## Ca3PtSb2 in Pnma
r2SCAN+rVV10 results
total magnetic moment: 0.00 μB per formula unit

## Nb14S5 in Pnma
GGA-PBEsol results
magnetic moment per formula unit: 0.00 μB